Simulation summary

crystal	symmetry	theory	result
CoAg6F12	R-3	r2SCAN	cell volume V (hexagonal axes) 794.0 Å³; number of formula units Z 3
RhMnBi2O8	Cmmm	r2SCAN	cell volume V 290.6 Å³; number of formula units Z 2; volume per atom 12.11 Å³